* barium strontium lead telluride (BaSrPb$_{4}$Te$_{6}$) (C2/m, no. 12): PET-OMAD-S (machine-learned potential) cell volume 851.4 Å³, number of atoms in the cell 24, volume per atom 35.47 Å³
* Ni-Au-Zn compound Ni$_{2}$AuZn (P4/mmm, no. 123): DFT (PBEsol) cell volume (Z = 1) 50.61 Å³, volume per atom 12.65 Å³
* magnesium zinc sulfide (Mg$_{4}$ZnS$_{5}$) (R3m, no. 160): r2SCAN meta-GGA cell volume (hexagonal axes) 658.6 Å³, number of atoms in the cell 30, volume per atom 21.95 Å³
* NaCaClBr2 (Cmcm): HSE06 hybrid DFT cell volume 569.7 Å³, number of formula units Z 4
* Mn-Ni-Hg compound MnNi$_{6}$Hg (P$\bar{6}$m2, no. 187): DFT (PBEsol) cell volume (8 atoms) 94.52 Å³
* A15 elemental tantalum: MS-B86bl cell volume (8 atoms) 145.9 Å³
* inverse spinel Cd2SnO4 (Imma): DFT (PBE) cell volume (28 atoms) 410.7 Å³
* Hg$_{2}$MgSeTe$_{2}$ (I$\bar{4}$m2, no. 119): DFT (PBE) cell volume (Z = 2) 408.2 Å³, volume per atom 34.02 Å³
* sodium calcium yttrium fluoride (NaCaYF$_{6}$) (P3, no. 143): DFT (PBEsol) cell volume 108.4 Å³, number of atoms in the cell 9, volume per atom 12.04 Å³
* RuNiSi4 (P4/mmm): DFT (PBEsol) cell volume 83.22 Å³, number of atoms in the cell 6
* cubic aluminium antimonide: optB86b-vdW cell volume 238.4 Å³, number of formula units Z 4, volume per atom 29.80 Å³
* MgZrCu4 (F-43m): r2SCAN+SOC cell volume 343.7 Å³, number of atoms in the cell 24